Computed values

| crystal | space group | theory | result |
|---|---|---|---|
| Ru5Sc6Zn | Immm | r²SCAN | unit cell volume 397.2 Å³; number of formula units Z 2; volume per atom 16.55 Å³ |
| B7C5Li6 | P-62m | PBEsol | unit cell volume 139.5 Å³; number of atoms in the cell 18 |
| CdHgTe2 | P4/mmm | r²SCAN | unit cell volume 113.0 Å³; number of formula units Z 1 |
| HfW4C5 | P63/mmc | r²SCAN | unit cell volume (Z = 2) 214.4 Å³ |
| MgScZnSn | F-43m | r²SCAN | unit cell volume 325.3 Å³; number of atoms in the cell 16 |
| Li2O4S | P2_1/c | r2SCAN+rVV10 | volume of the unit cell (Z = 8) 636.7 Å³ |
| Ba2GdO6Sb | Fm-3m | MACE-MPA-0+D3(BJ) (machine-learned potential) | unit cell volume (Z = 4) 617.6 Å³ |
| Ba2CoMnO5 | P4/mmm | PBE | unit cell volume 126.4 Å³; number of formula units Z 1; volume per atom 14.04 Å³ |